La$_2$AgSe (Cmcm) | r2SCAN+rVV10 | volume of the unit cell: 458.9 Å³ | number of atoms in the cell: 16 | volume per atom: 28.68 Å³